Calculated properties

PBEsol gives Ba4Bi2O (I4mm) a volume of the conventional unit cell (Z = 2) of 508.3 Å³.

PET-OMAD-S (machine-learned potential) gives In5Ga2NAs6 (R3m) a volume of the conventional unit cell (hexagonal axes) of 1039 Å³ and a number of formula units Z of 3.

r2SCAN predicts that Ca2FeN2 (C2/m) has a volume of the conventional unit cell (20 atoms) of 312.0 Å³.

PBEsol predicts that stannite Cu2HgGeTe4 has a volume of the conventional unit cell (Z = 2) of 448.3 Å³.

r²SCAN+U+rVV10 gives Rb2CoCl5 (P4/mmm) a volume of the conventional unit cell (8 atoms) of 228.2 Å³ and a volume per atom of 28.53 Å³.

PBEsol predicts that LaO2 (I4/mmm) has a volume of the conventional unit cell of 79.43 Å³ and a number of atoms in the cell of 6.

SevenNet-0 (machine-learned potential) gives Pb2SnTiO6 (P4/mmm) a volume of the conventional unit cell of 133.1 Å³ and a number of formula units Z of 1.

PET-MAD-S 1.6 (machine-learned potential) gives Ta2Co (I4/mcm) a volume of the conventional unit cell of 183.6 Å³ and a number of atoms in the cell of 12.